First-principles data

compound  space group  case  method  remark  result
Ti2BiS  R-3m  -  r2SCAN  -  electron occupation of the 3d subshell per titanium atom 3.1; E_F-referenced center of mass of the occupied Ti 3d partial DOS -2.27 eV; electron occupation of the 6s subshell per bismuth atom 1.7; E_F-referenced center of mass of the occupied Bi 6s partial DOS -11.34 eV; electron occupation of the 6p subshell per bismuth atom 3.7; E_F-referenced center of mass of the occupied Bi 6p partial DOS -2.93 eV
Hg2STe  I-42d  -  PET-MAD-S 1.6+D3(BJ) (machine-learned potential)  -  volume per atom 30 Å^3/atom
In6PAs4Sb  P3m1  -  GFN1-xTB (tight binding)  -  volume per atom 29 Å^3/atom
monolayer MoSe2 on PdBi2  -  -  r2SCAN+rVV10  -  unrelaxed W_sep 0.366 J m⁻²; interfacial spacing 3.465 angstrom; work function Φ of the contact 3.813 eV; change in vacuum level upon adsorption of the 2D material 0.428 eV
CsPbNpTe3  P2_1/m  -  r2SCAN+rVV10  -  electron effective mass along b 0.14 m_e; electron effective mass m_e* along the a direction 0.81 m_e; electron effective mass perpendicular to the ab plane 12 m_e
Bi3NbO7  P-1  -  r2SCAN shifted to the HSE06 gap  -  static refractive index n(0) 2.39; high-frequency relative permittivity 5.72; refractive index at 589 nm 2.50; static electronic birefringence 0.045; birefringence at a wavelength of 589 nm 0.053; Abbe number V_d 17
CaSc2Po4  P2/m  -  r2SCAN+rVV10  -  electron effective mass along b 0.29 m_e; conduction-band effective mass along the [101] axis 0.37 m_e; m_e* at 2° from [10−1] 4.0 m_e
InGaZnO4 (IGZO)  P2/m  F_i–Al_Ga center, ordered arrangement of the alloy atoms  r2SCAN  Al_Ga–F_i can rearrange into a lower defect  (0/1-) thermodynamic transition level above the valence band edge 0.25 eV
Ba2ZnMoO6  Fm-3m  mobile holes (h⁺)  HSE06+SOC  -  absolute Seebeck coefficient S(T = 300 K) at doping level N = 1e+18 cm⁻³ 789 μV K⁻¹; absolute Seebeck coefficient S(T = 300 K) at doping level N = 1e+19 cm⁻³ 591 μV K⁻¹; absolute Seebeck coefficient S(T = 300 K) at doping level N = 1e+20 cm⁻³ 393 μV K⁻¹; absolute Seebeck coefficient S(T = 300 K) at doping level N = 1e+21 cm⁻³ 199 μV K⁻¹
BiMg30CoO32  P4/mmm  -  r2SCAN+U  -  separation of the two highest valence bands in the VBM spin channel 0.00 eV; separation of the valence-band edges of the two spin channels 0.81 eV
BaOsF6  R-3  -  r2SCAN  -  volume per atom 14 Å^3/atom
Ti2VSi3  Amm2  -  r2SCAN  -  volume per atom 14 Å^3/atom
(151) Y2InSn3 surface  Cmmm  -  r2SCAN  -  γ_surf 0.7 J m⁻²
SrTi2O5  C2  holes  r2SCAN+SOC  -  highest power factor normalised by the relaxation time at room temperature 6.7 ×10¹⁰ W/(m K² s); highest power factor normalised by the relaxation time at 600 K 10 ×10¹⁰ W/(m K² s); highest power factor normalised by the relaxation time at 900 K 13 ×10¹⁰ W/(m K² s)
Zr3Ni6Ga2  Im-3m  -  r2SCAN  -  Zr-4d N(E_F) per eV per Zr atom 1.37; Ni-3d N(E_F) per eV per Ni atom 0.55; Ga-4s N(E_F) per eV per Ga atom 0.017; Ga-4p N(E_F) per eV per Ga atom 0.56
LiGaAs2O7  C2  -  r2SCAN  -  average Bader volume of Li 3.4 Å3; average Bader volume of Ga 6.8 Å3; average Bader volume of As 7.3 Å3; average Bader volume of O 14.2 Å3
(010) CaNiIn2 surface  Cmcm  top layer Ca, then 2 In  r2SCAN  -  isotropic part of the surface stress tensor (positive for tension) 0.2 N/m
ScCoSi3  I4mm  -  r2SCAN  -  magnitude of the Co quadrupole coupling constant 7.93 MHz; frequency of the uppermost Co NQR line 1.70 MHz
BaAu3Ga2  P6/mmm  -  PBEsol  -  lowest zone-center optical phonon frequency (negative if imaginary) 35.46 cm-1; basal-plane resistivity due to electron-phonon scattering at room temperature 67.68 μΩ·cm; phonon-limited resistivity along the c axis at room temperature 24.84 μΩ·cm; electron-phonon coupling constant λ 1.137; mean free path of electrons at room temperature 2.977 nm
NaAg16Cu7P8S32  I-4  -  r2SCANh  -  calculated band gap with SOC 2.21 eV; theoretical density 4.44 g/cm³; energy above the lowest-energy combination of other phases 17 meV atom⁻¹
LiNbO2  P63/mmc  -3% uniaxial strain along [11-20]  r2SCAN+D3(BJ)-ATM  -  lowest zone-center optical phonon frequency (negative if imaginary) 73.41 cm-1; ε_∞ (isotropic average) 8.187; n_∞ (orientational average) 2.861
Cs2I3Br  Cm  -  r2SCAN  doubtful: the cell and its end members may not have kept one structure  formation energy referenced to the C2/m phases of CsBr2 and CsI2 -20.31 meV atom⁻¹
Ga2AlBSb4  P3m1  -  r2SCAN  -  lowest zone-center optical phonon frequency (negative if imaginary) 40.12 cm-1
In2TiF6  P-3m1  -  HSE06+D3  -  calculated E_g (direct) 1.49 eV; theoretical density 3.76 g/cm³; energy above the lowest-energy combination of other phases 57 meV atom⁻¹